* KAg₂AsO₄ (I4̄2m, No. 121): HSEsol cell volume V 239.7 Å³, number of formula units Z 2, volume per atom 14.98 Å³
* Sr₂Y₂AgAuSe₆ (Amm2, No. 38): PET-OMAD-S (machine-learned potential) unit-cell volume 588.3 Å³, number of formula units Z 2
* keatite (silicon dioxide) (P4₃2₁2, No. 96): non-SCC DFTB (tight binding) unit cell volume 482.9 Å³, number of atoms in the cell 36
* LiMnRuO₆ (C2, No. 5): r²SCAN volume of the unit cell (18 atoms) 207.9 Å³
* TaIr (Pmma): r²SCAN unit cell volume 190.2 Å³, number of atoms in the cell 12
* Zn₅Se₂Te₃ (I4̄m2, No. 119): r²SCAN volume of the conventional unit cell 522.8 Å³, number of formula units Z 2
* InAlS2 (P-1): GGA-PBEsol unit cell volume 185.8 Å³, number of formula units Z 2
* CsNa2Cd2F7 (I4/mmm): r²SCAN cell volume V (24 atoms) 378.2 Å³
* LaNi₄Sb₂ (R3̄m, No. 166): HSE unit cell volume (hexagonal axes, Z = 3) 366.8 Å³
* WMoO₄ (Cmmm, No. 65): r2SCAN+U cell volume V 141.4 Å³, number of formula units Z 2
* Y₃Au₂Zn₃ (Cmcm, No. 63): r²SCAN unit cell volume (32 atoms) 681.4 Å³, volume per atom 21.29 Å³
* BaCuAlSi₂ (I4̄m2, No. 119): r2SCAN+rVV10 cell volume (10 atoms) 196.5 Å³